MnNi2Bi intermetallic (No. 225) was studied in r²SCAN+rVV10, where its maximum local magnetic moment equals 3.96 μ_B, its saturation magnetic polarisation Js equals 0.89 T, its Fermi-level spin polarization magnitude equals 24 % and its lowest energy among non-FM spin configurations, referenced to FM equals 21 meV per magnetic atom.

Within r²SCAN with HSE06 band edges, a C atom occupying an O lattice site (C_O) in gold oxide (Au2O3) (No. 43) (at (0.02, 0.33, 0.13) on the 16b Wyckoff position) (remark: further charges may be stable) is found to have a (0/−) defect level above the top of the valence band of 2.07 eV and a (0/−) defect level below the bottom of the conduction band of 0.44 eV.

The (100) surface of Ru3Co3Ni2Al4 intermetallic (No. 10) (12.1 Å slab) was studied in r²SCAN (remark: doubtful), where its surface energy equals 2.18 J/m².

Within r²SCAN+rVV10, cadmium arsenide (CdAs2) (No. 98) (temperature: 300 K) is found to have a median mean free path (MFP) of heat-conducting phonons of 65 nm, a median group velocity vg of the heat carriers of 1.9 km s⁻¹ and a median lifetime of heat-carrying phonons of 29 ps.

calcium titanium platinum germanide (Ca2TiPt3Ge4) (No. 115) was studied in r²SCAN, where its Bader volume averaged over Ca sites equals 13.6 Å3, its Bader volume averaged over Ti sites equals 11.5 Å3, its Bader volume averaged over Pt sites equals 25.5 Å3 and its Bader volume averaged over Ge sites equals 18.5 Å3.

C18H24N2O4 (No. 2) (under 2 GPa pressure) was studied in GLLB-SC (remark: doubtful), where its hole effective mass (harmonic mean over directions) equals 1.690 m_0.

Within r²SCAN+rVV10, CaZrBi (I4/mmm) is found to have a bare conduction-electron plasma energy Ep of 3.20 eV, a lowest principal unscreened plasma frequency of 1.63 eV, an energy of the lowest plasmon mode of 14.27 eV, an αs (opaque sample) of 57 %, a T_lum (film thickness 10 nm) of 46 % and a bandwidth of hyperbolic dispersion of 0.03 eV.

PuO2(O2)·4H2O (C2/c) was studied in r²SCAN+rVV10, where its saturation magnetic polarisation Js equals 0.15 T.

Within r²SCAN+rVV10, C5H9CdClN2S3 (No. 2) is found to have an E above hull of 226 meV per atom, an E_coh of 4.03 eV per atom and a mass density of 2.06 g/cm3.

calcium magnesium aluminum nitride (CaMg2Al2N4) (No. 8) was studied in r²SCAN, where its theoretical minimum direct energy gap equals 2.91 eV.

Within r²SCAN, Sr2Ga(PO4)(OH)4 (No. 82) is found to have a formation energy from the elements of -2.23 eV per atom.

Within r²SCAN, LaCo3Ga2 (P6/mmm) is found to have a shortest Co–Ga distance of 2.46 Å, a dNN(Co–Co) of 2.50 Å and a shortest La–Co distance of 2.81 Å.